Simulation summary

r2SCAN gives BaCl₆Te (C2) a volume of the conventional unit cell of 493.5 Å³ and a number of atoms in the cell of 16.
rev-vdW-DF2 predicts that S₁₀Sn₃Ta₂ (P3̄m1) has a volume of the conventional unit cell of 321.0 Å³ and a number of atoms in the cell of 15.